Compound; Space group; Theory; Result
MgCdGe2O4; P4mm; r2SCAN+rVV10; "unit cell volume 105.7 Å³; number of atoms in the cell 8"
Sr3HfFeRuO9; P3m1; SevenNet-0 (machine-learned potential); "unit cell volume (Z = 1) 197.2 Å³; volume per atom 13.15 Å³"
CsHgTl4; Pmma; r2SCAN; "unit-cell volume 421.9 Å³; number of formula units Z 2"
MgZn4Se2Te3; R3m; PBEsol; "cell volume V (hexagonal axes) 798.7 Å³; number of formula units Z 3"
ZrTaNi4; F-43m; BEEF-vdW; "cell volume V (Z = 4) 328.1 Å³; volume per atom 13.67 Å³"
NbMoB; Cmcm; PBEsol; "unit-cell volume 151.3 Å³; number of atoms in the cell 12; volume per atom 12.61 Å³"
Na2O; Pn-3m; PBE; "unit cell volume 129.8 Å³; number of atoms in the cell 6"
TiZnNi6; Cmmm; SOGGA; "unit cell volume (16 atoms) 176.7 Å³; volume per atom 11.04 Å³"
MoO3; P6/mmm; PBE; "unit cell volume (12 atoms) 182.5 Å³; volume per atom 15.21 Å³"
Zn3CdS3Se; Amm2; PBE+D3; cell volume V (16 atoms) 348.4 Å³
K2BiO3F; I4mm; r2SCAN; "cell volume 233.9 Å³; number of atoms in the cell 14"
InGa3AlNAs4; Cm; PBEsol; "cell volume V 411.9 Å³; number of formula units Z 2; volume per atom 20.59 Å³"